r2SCAN meta-GGA run on Dy6WO12 (R-3) (remark: 4f levels left out) finished: calculated minimum direct band gap = 3.44 eV
HSE06 hybrid DFT run on wurtzite ZnO (P63mc) finished: calculated minimum direct band gap = 2.53 eV [lab value: band gap = 3.2 eV (300 K)]
HSE06 hybrid DFT run on ZnTcF6 (P-31c) finished: calculated minimum direct band gap = 4.43 eV
HSE06 hybrid DFT run on AgInGa4Te8 (C2) finished: calculated minimum direct band gap = 0.94 eV, calculated electronic band gap E_g with SOC included = 0.73 eV, calculated smallest direct gap including spin–orbit coupling (SOC) = 0.73 eV
HSE06 hybrid DFT run on CsInWO4BrCl (C2/m) finished: calculated minimum direct band gap = 4.55 eV, calculated electronic band gap E_g with SOC included = 4.41 eV, density = 4.61 g/cm3, E_hull (compound itself excluded from the hull) = -5 meV/atom
r2SCAN meta-GGA run on YCmZr2O7 (Imma) finished: calculated minimum direct band gap = 2.97 eV
HSE06 hybrid DFT run on Rb3TbAc2Se6 (C2/m) (remark: 4f levels left out) finished: calculated minimum direct band gap = 3.34 eV, calculated electronic band gap E_g with SOC included = 2.94 eV, calculated smallest direct gap including spin–orbit coupling (SOC) = 3.25 eV
r2SCANh run on lutetium oxyselenide (P-3m1) finished: calculated minimum direct band gap = 3.17 eV, calculated electronic band gap E_g with SOC included = 2.93 eV, density = 9.45 g/cm3, E_hull (compound itself excluded from the hull) = -79 meV/atom